[DD-RSH-CAM] YScInN3 (space group P3m1), -2% equibiaxial strain in (0001): calculated min. direct gap = 3.055 eV
[r²SCAN] Ba2TeO5 (space group C2): ion-clamped dielectric constant = 2.98, ε0 − ε∞ = 4.94, refr. index = 1.73, birefringence magnitude = 0.070, sub-gap reflectivity R = 0.071, αel = 15.5 Å³ per formula unit
[PET-OMat-S (machine-learned potential)] PbSn4Se5 (space group R-3m): lowest zone-centre optic mode frequency (negative when imaginary) = -29.73 cm-1
[r²SCAN+rVV10] K3PrDy2Te6 (space group C2/m): splitting of the top two valence bands = 0.00 eV